First-principles data

[r2SCAN meta-GGA] BaCdOTe [P4/nmm]: density = 5.78 g/cm³, energy above competing phases = 246 meV/atom, cohesive energy = 3.56 eV/atom, states at Fermi level = 0.29 per eV per atom
[r2SCAN+rVV10] Cs4SnGe3Br12 [Im-3m]: energy above hull = 17 meV/atom, cohesive energy = 3.09 eV/atom, density = 4.40 g/cm³, formation energy with spin-orbit coupling = -1.254 eV/atom
[HSE06 hybrid DFT] α-GaN, defect pair of a phosphorus-on-nitrogen substitution and an oxygen-on-nitrogen substitution: net spin moment (charge +1) = 0 μB
[r2SCAN+rVV10] triclinic NaP₁₅ [P1̄, no. 2]: volume = 21.4 Å³/atom
[r2SCAN+rVV10 shifted to the HSE06 gap] monoclinic C₂H₆CuISe [P2₁/c, no. 14]: onset of direct absorption at 1 per μm = 4.12 eV, calculated onset above band gap = 0.33 eV, onset of direct absorption at 10 per μm = 4.39 eV, direct absorption at 589 nm = 0.00 per μm, efficiency of an ideal solar cell 0.5 μm thick by direct absorption = 0.0 %
[DFT (PBEsol)] orthorhombic AuCuPd₂Zn [Cmcm, no. 63]: formation energy = -0.30 eV/atom
[r2SCAN meta-GGA] orthorhombic BaO₅Sm₂Zn [Pnma, no. 62], temp. 300 K: lattice thermal conductivity (a) = 2.0 W/(m K), lattice thermal conductivity (b) = 3.0 W/(m K), lattice thermal conductivity (c) = 2.5 W/(m K)
[r2SCAN+rVV10] orthorhombic AlSbSr₂Te₅ [Cmc2₁, no. 36]: bulk modulus = 36 GPa
[HSE06 hybrid DFT] K2PdICl3 [Amm2]: calculated band gap = 1.80 eV
[r2SCAN+rVV10] Pm-3m BaSnO3(100) on F-43m InP(100), fit 2: work of separation = 1.48 J/m², shortest distance across = 2.16 Å, interface dipole = -0.238 eV
[r2SCAN meta-GGA] Fe3Pt [Fm-3m]: interband ε2 (0.5 eV) = 97, interband ε2 (0.75 eV) = 56, interband ε2 (1 eV) = 28, interband ε2 (1.25 eV) = 25, interband ε2 (1.5 eV) = 26, interband ε2 (2 eV) = 16
[r2SCAN meta-GGA] orthorhombic NaP [P2₁2₁2₁, no. 19]: lattice thermal conductivity in its best direction at 300 K by the Boltzmann equation in r2SCAN = 1.37 W/(m K)
[r2SCAN meta-GGA] cubic GaRuV₂ [F4̄3m, no. 216]: formation energy = -0.41 eV/atom
[r2SCAN+rVV10] cubic Br₃La₃Si [I4₁32, no. 214]: wavelength (dip in reflectance) = 660 nm, reflectance (dip in reflectance) = 17 %
[r2SCAN+D4] Ag6BiSb [Pmm2]: volume = 19.7 Å³/atom
[r2SCAN meta-GGA] rhombohedral Cu₂Eu₃Se₄ [R3̄m, no. 166] (remark: the magnetic order is undecided): magnetic moment = 2.33 μB/atom
[r2SCAN meta-GGA] monoclinic Eu₅I₃O₁₀Se₂ [C2/m, no. 12]: field gradient Vzz (Se) = -35.5 ×10²¹ V/m², field gradient's asymmetry (Se) = 0.12
[HSE06 + SOC] monoclinic As₄HfNi₃PdTiZr [Pm, no. 6], mobile holes (h⁺): highest power factor over relaxation time (300 K) = 2.4 ×10¹⁰ W/(m K² s), highest power factor over relaxation time (600 K) = 4.6 ×10¹⁰ W/(m K² s), highest power factor over relaxation time (900 K) = 4.4 ×10¹⁰ W/(m K² s)
[r2SCAN meta-GGA] orthorhombic Ca₂PtSn₃ [Fmmm, no. 69]: resistivity times mean free path along worst axis = 32.5 ×10⁻¹⁶ Ω m²
[HSE06 hybrid DFT] hexagonal AuCuZr(112̄0) surface [P6̄m2, no. 187], 8.9 Å thick layer: calculated band gap = 0.00 eV
[r2SCAN meta-GGA] rhombohedral Al₇Au₃Pr [R3̄c, no. 167]: states at Fermi level with spin-orbit coupling = 0.18 per eV per atom
[HSE06 hybrid DFT] orthorhombic Al₃Co₂Rh [Cmmm, no. 65], constrained to the Ru₂RhAl₃ lattice: calculated band gap = 0.00 eV
[r2SCAN+rVV10 with HSE06 band edges] orthorhombic As₄Ba₂Sr [Fdd2, no. 43], hydrogen interstitial defect, Δμ at the growth limit of lowest defect ΔHf (remark: further charges may be stable): formation energy with Fermi level at valence band top (charge +1) = 0.47 eV, formation energy with Fermi level at valence band top (charge -1) = 1.94 eV
[r2SCAN meta-GGA] hexagonal AgCaSb [P6̄2m, no. 189]: interband ε2 (3 eV) = 18, interband ε2 (5 eV) = 5.2
[HSE06 hybrid DFT] tetragonal InPtY₂ [P4/mmm, no. 123]: calculated band gap = 0.00 eV
[CHGNet 0.3.0 (machine-learned potential)] tetragonal NbO₆Pb₂Ti [P4/mmm, no. 123], (001) biaxial strain, ε = -1%: lowest optical phonon at the zone centre (negative if imaginary) = -162.3 cm⁻¹
[r2SCAN+rVV10] triclinic C₁₄H₁₈CoN₁₂O₈ [P1̄, no. 2]: electrons per atom (filled shells, Co 3d) = 7.2, band centre from the valence band top (filled shells, Co 3d) = -1.82 eV, electrons per atom (filled shells, C 2p) = 2.3, band centre from the valence band top (filled shells, C 2p) = -6.52 eV, electrons per atom (filled shells, O 2p) = 4.9, band centre from the valence band top (filled shells, O 2p) = -4.68 eV
[r2SCAN meta-GGA] tetragonal CuLaPdSn₂ [P4/nmm, no. 129]: density = 8.22 g/cm³
[DFT (PBEsol)] tetragonal AuHfPdPt [I4̄m2, no. 119], constrained to the HfPtPdCu lattice: calculated band gap = 0.00 eV
[r2SCAN meta-GGA] tetragonal Ba₃Co₄Ga₄ [I4̄2m, no. 121]: states at the Fermi level per eV per atom of its element (Ba 5d) = 0.39, states at the Fermi level per eV per atom of its element (Co 3d) = 0.75, states at the Fermi level per eV per atom of its element (Ga 4s) = 0.035, states at the Fermi level per eV per atom of its element (Ga 4p) = 0.43
[r2SCAN meta-GGA] GaSiP3 [Pnma]: elastic constant (C44) = 55.3 GPa, elastic constant (C55) = 64.3 GPa, elastic constant (C66) = 54.0 GPa
[r2SCAN meta-GGA] cubic GaIrMnNb [F4̄3m, no. 216]: mean Bader charge (Nb) = 1.10 e, mean Bader charge (Mn) = 0.35 e, mean Bader charge (Ir) = -1.61 e, mean Bader charge (Ga) = 0.15 e